Computed values

* Sr2ZnAsN (P21/m): r2SCAN+SOC (remark: The undoped crystal's own electrons and holes change the coefficient by 10 μV/K or more up to 10¹⁸ per cm³ at 900 K, and the second set's often at heavier doping and lower temperature too. Those values hang on the gap, and on giving electrons and holes the same relaxation time. r2SCAN usually makes a gap too narrow) undoped carriers of each sign (600 K) 2.8e+15 per cm³, undoped carriers of each sign (900 K) 1.8e+17 per cm³
* Zr5TiRh6 (C2/m): r2SCAN meta-GGA absorption of a small sphere in water (400 to 700 nm) 12 μm²/μm³, absorption of a small sphere in water (700 to 1350 nm) 4.5 μm²/μm³
* monoclinic strontium iridium antimonide (SrIr₂Sb₂) (C2/m, monoclinic): r2SCAN meta-GGA nearest neighbours (Ir–Sb) 2.61 Å, nearest neighbours (Sr–Sb) 3.31 Å
* monoclinic PtSc₆As₂S₃ (C2/m, monoclinic): r2SCAN meta-GGA elastic constant (C11) 191 GPa, elastic constant (C12) 41.9 GPa, elastic constant (C13) 48.8 GPa, elastic constant (C22) 168 GPa, elastic constant (C23) 77.4 GPa, elastic constant (C33) 164 GPa
* TiPtCuIn (F-43m): r2SCAN meta-GGA shear modulus 30.9 GPa, Young's modulus 87.3 GPa, Poisson ratio 0.41, density 11.1 g/cm³, hydrostatic bulk modulus 163 GPa, universal anisotropy index 16
* orthorhombic SrMgPd₂In₄ intermetallic (Amm2, orthorhombic): r2SCAN meta-GGA permittivity at 633 nm (ε1) -7.9, permittivity at 633 nm (ε2) 19
* non-crystalline Si₂N₂O, Cu_Si: HSE06 hybrid DFT (remark: this method failed its lab check in oxides; a learned potential made the glass) standard deviation over sites of the transition level above valence band (0/-1) 0.25 eV, standard deviation over sites of the transition level above valence band (-1/-2) 0.56 eV
* tetragonal MgZrZn intermetallic (I4mm, tetragonal): r2SCAN meta-GGA (remark: metallic, and in good metals electrons carry most of the heat) bulk over shear modulus 1.68, longitudinal sound speed 5.04 km/s, transverse sound speed 2.90 km/s, mean sound speed 3.22 km/s, Debye temperature 358 K, minimum lattice thermal conductivity 0.84 W/(m K)
* orthorhombic PdAu₂Al₂ intermetallic (Cmc2₁, orthorhombic): r2SCAN meta-GGA interband ε2 (3 eV) 11, interband ε2 (5 eV) 5.3
* monoclinic silver indium fluoride (Ag₅InF₈) (C2/m, monoclinic), mobile electrons: r2SCAN+SOC (remark: The undoped crystal's own electrons and holes change the coefficient by 10 μV/K or more up to 10¹⁸ per cm³ at 900 K, and the second set's often at heavier doping and lower temperature too. Those values hang on the gap, and on giving electrons and holes the same relaxation time. r2SCAN usually makes a gap too narrow. HSE06 gives these bands a gap of 2.23 eV) Seebeck coefficient at 300 K (doping 1e+18 per cm³) -403 μV/K, Seebeck coefficient at 300 K (doping 1e+19 per cm³) -212 μV/K, Seebeck coefficient at 300 K (doping 1e+20 per cm³) -67 μV/K
* monoclinic NaBe₂BO₃F₂ (C2, monoclinic): r2SCAN meta-GGA energy above hull 6 meV/atom, cohesive energy 5.78 eV/atom, density 2.43 g/cm³
* Ca2PdZn2P3 (P63/mmc): r2SCAN meta-GGA nearest neighbours (Pd–P) 2.33 Å, nearest neighbours (Zn–P) 2.43 Å, nearest neighbours (Ca–P) 2.95 Å
* trigonal In₆N₃PAs₂ (P3m1, trigonal), ordering with P3m1 symmetry, 33% of pairs unlike: PET-MAD-S 1.6 (machine-learned potential) volume 21.0 Å³/atom
* monoclinic cesium potassium manganese iodide (CsKMnI₄) (P2₁/m, monoclinic): r2SCAN+U+rVV10 mean Bader basin volume (Cs) 41.2 Å³, mean Bader basin volume (K) 23.4 Å³, mean Bader basin volume (Mn) 16.0 Å³, mean Bader basin volume (I) 56.4 Å³
* orthorhombic strontium hafnium oxide (SrHfO₃) (Imma, orthorhombic): r2SCAN meta-GGA bulk over shear modulus 1.87, longitudinal sound speed 6.13 km/s, transverse sound speed 3.42 km/s, mean sound speed 3.81 km/s, Debye temperature 475 K, minimum lattice thermal conductivity 1.3 W/(m K); vs lab value: SrHfO3 (orthorhombic perovskite, Pnma): longitudinal speed of sound 6118 m/s, or 6.118 km/s (ceramic, 298 K, 91% dense, ultrasonic pulse-echo), transverse speed of sound 3531 m/s (ceramic, 298 K, 91% dense, ultrasonic pulse-echo), Debye temperature 490 K (ceramic, from elastic constants, 91% dense, ultrasonic pulse-echo)
* tetragonal La₂MgCoSn intermetallic (P4/mmm, tetragonal): r2SCAN meta-GGA calculated band gap with spin-orbit coupling 0.00 eV
* Sc3AlC3 (Pnma): r2SCAN meta-GGA mean electron effective mass 0.31 m_e
* tetragonal scandium antimonide (Sc₂Sb) (I4/mmm, tetragonal): r2SCAN meta-GGA elastic constant (C11) 101 GPa, elastic constant (C12) 42.8 GPa, elastic constant (C13) 55.7 GPa, elastic constant (C33) 150 GPa, elastic constant (C44) 34.2 GPa, elastic constant (C66) 57.3 GPa
* triclinic C₁₀H₇O₅W (P1̄, triclinic): r2SCAN+rVV10 hole mass (at 3° from [01−1]) 1.5 m_e, hole mass (at 5° from [011]) 17 m_e
* triclinic rubidium bromide (RbBr₃) (P1̄, triclinic): optB86b-vdW (remark: doubtful: it includes the strain energy of another functional's geometry) formation energy -1.20 eV/atom; vs lab value: RbBr3 (Pnma): formation enthalpy -100 kcal/mol, or -1.084 eV/atom (298 K)
* rhombohedral Be₆MgC₂N₂ (R3̄m, rhombohedral): diffusion Monte Carlo on cohesion (with LDA's fixed nodes, against r2SCAN) correction by diffusion Monte Carlo to the cohesive energy -0.25 eV per atom
* CaLaCrTiO6 (Pc), at 600 K: r2SCAN+U frequency below which heat is carried in 100 nm grains (50%) 72 cm-1, frequency below which heat is carried in 100 nm grains (90%) 367 cm-1
* tetragonal aluminum nitride (AlN) (P4₂/mnm, tetragonal), N_Al: r2SCAN with HSE06 band edges transition level above valence band (-1/-2) 3.11 eV, transition level below conduction band (-1/-2) 2.09 eV, transition level above valence band (-2/-3) 4.14 eV, transition level below conduction band (-2/-3) 1.06 eV, transition level above valence band (-3/-4) 4.32 eV, transition level below conduction band (-3/-4) 0.88 eV
* tetragonal copper indium gallium telluride (Cu₂InGaTe₄) (I4̄, tetragonal): r2SCAN+rVV10 isochoric specific heat at 298 K 0.234 J/(g K)
* orthorhombic TaVNi intermetallic (Cmcm, orthorhombic): r2SCAN meta-GGA (remark: the magnetic order is undecided) largest atomic moment 0.78 μB, magnetisation 0.32 T, size of the spin polarisation at Fermi level 7 %, lead of parallel spins over the best other order 2 meV per magnetic atom
* tetragonal cesium germanide (CsGe) (I4₁/acd, tetragonal): r2SCAN meta-GGA bulk modulus 15 GPa
* monoclinic sodium sulfide (NaS₃) (P2₁/c, monoclinic): r2SCAN meta-GGA nearest neighbours (S–S) 1.97 Å, nearest neighbours (Na–S) 2.86 Å
* Mg3Ir5Si2 (P4/mbm): r2SCAN meta-GGA width of hyperbolic range 0.00 eV, mean interband ε2 from 800 to 2500 nm 40
* orthorhombic Al₈P₇As (Fmm2, orthorhombic): r2SCAN+D3(BJ) calculated smallest direct gap 1.888 eV
* monoclinic Sr₆As₃N (P2₁/c, monoclinic): r2SCAN+rVV10 mean Bader basin volume (Sr) 22.0 Å³, mean Bader basin volume (As) 49.1 Å³, mean Bader basin volume (N) 24.1 Å³
* monoclinic VSbP₂O₈ (P2₁/m, monoclinic): r2SCAN+U shear modulus 29.9 GPa, Young's modulus 76.0 GPa, Poisson ratio 0.27, density 3.86 g/cm³, hydrostatic bulk modulus 50.5 GPa, universal anisotropy index 3.0
* non-crystalline tin magnesium zinc tungsten oxide (Sn₀.₅₆Mg₀.₂₃Zn₀.₁₆W₀.₀₅O₁.₆₆): r2SCAN+rVV10 (remark: a learned potential made the glass) density 5.894 g/cm³, Young's modulus 114.622 GPa, mean coordination of the cations 5.407, mean bond length 2.042 Å, formation energy -1.977 eV/atom